Compound; Space group; System; Method; Remark; Result
SrPt2CuGa; No. 119; -; r2SCAN; -; "modulus of rigidity 26.7 GPa; E-modulus 74.0 GPa; Poisson's ratio σ 0.38; ρ_calc 10.5 g/cm3; bulk modulus B 105 GPa; universal elastic anisotropy index 0.32"
ZnAlAsS; No. 160; electrons; r²SCAN + spin-orbit coupling; -; "peak τ-scaled power factor σS²/τ at room temperature 2.5 ×10¹⁰ W/(m K² s); peak τ-scaled power factor σS²/τ at 600 K 11 ×10¹⁰ W/(m K² s); peak τ-scaled power factor σS²/τ at 900 K 27 ×10¹⁰ W/(m K² s)"
Cs3InP2; No. 72; -; r2SCAN; without LO-TO splitting; highest-frequency Γ mode without LO–TO splitting 262 cm⁻¹
MnCo4Sn6; No. 8; -; r2SCAN; -; average volume per atom 18.2 A^3/atom
Zr3NiPt2Zn3; P-62m; -; r2SCAN; -; "ħω_p (intraband, unscreened) 3.66 eV; smallest eigenvalue of the unscreened plasma frequency tensor 2.90 eV; energy of the lowest-lying plasmon 14.52 eV; −ε′/ε″ (633 nm) 0.06; solar absorptance of an opaque sample 40 %; daylight transmission at 10 nm thickness 19 %"
foordite SnNb2O6; -; -; r²SCAN+rVV10; -; "ρ_calc 5.75 g/cm3; energy above the convex hull of competing phases -32 meV per atom; cohesive energy Ec 6.43 eV per atom"
Hf4Ta2Al3C3; No. 15; -; r2SCAN; -; "average Hf Bader charge 1.56 e; average Ta Bader charge 1.09 e; average Al Bader charge -0.68 e; average C Bader charge -2.13 e"
Rb4SiSe4; No. 137; -; r²SCAN+rVV10; -; "shortest Si–Se bond length 2.29 angstrom; shortest Rb–Se bond length 3.43 angstrom"